Computed values

## B2CsO6Ta in Pmn21, Ce on the Ta site (CeTa), growth conditions giving the lowest defect formation energy
r²SCAN with HSE06 band edges results
formation energy with Fermi level in mid gap: 1.41 eV

## MoSe8W3 in P-6m2, vacant W site (VW), lattice site 1a (0 0 0), growth environment most favourable for its incorporation
r²SCAN+rVV10 with HSE06 band edges results
remark: further charges may be stable
formation energy with Fermi level in mid gap: 3.28 eV

## Lu2Si2O7 in C2/m, Ho on Lu's site, in the growth that favours it most
r²SCAN with HSE06 band edges results
formation energy with Fermi level in mid gap: 0.03 eV

## Na3DyCl6 in P21/c, Ca on Dy's site, in the growth that favours it most
r²SCAN+rVV10 with HSE06 band edges results
remark: further charges may be stable
formation energy with Fermi level in mid gap: -0.12 eV

## AgIn3P2Se2 in P-4m2, C on the P site (CP), growth conditions giving the lowest defect formation energy
r²SCAN+rVV10 with HSE06 band edges results
formation energy with Fermi level in mid gap: 2.91 eV

## O14P5Sb in Pnma, vacant O site (VO), 8d (0.12, 0.5, 0.68), at the defect's most favourable chemical potentials
r²SCAN with HSE06 band edges results
remark: further charges may be stable
formation energy with Fermi level in mid gap: 1.25 eV

## alpha-gallium(III) oxide, interstitial O (O(i)), growth conditions giving the lowest defect formation energy
r²SCAN with HSE06 band edges results
formation energy with Fermi level in mid gap: 4.28 eV

## Au3Sb4Y3 in I-43d, O on the Sb site (OSb), growth conditions giving the lowest defect formation energy
r²SCAN with HSE06 band edges results
remark: further charges may be stable
formation energy with Fermi level in mid gap: 3.73 eV

## As4HgIn4Se in R3m, N on the Se site (NSe), growth conditions giving the lowest defect formation energy
r²SCAN+rVV10 with HSE06 band edges results
formation energy with Fermi level in mid gap: 3.47 eV

## K3PaSn2S6 in C2/m, Sn on Pa's site, in the growth that favours it most
r²SCAN+rVV10 with HSE06 band edges results
formation energy with Fermi level in mid gap: 0.59 eV

## Ag2SeSnTe2 in Cmc21, vacant Te site (VTe), growth conditions giving the lowest defect formation energy
r²SCAN+rVV10 with HSE06 band edges results
remark: further charges may be stable
formation energy with Fermi level in mid gap: 0.97 eV

## InAl3N4 in Cm, In vacancy, in equilibrium with the phases into which the crystal would decompose
r²SCAN with HSE06 band edges results
formation energy with Fermi level in mid gap: 5.60 eV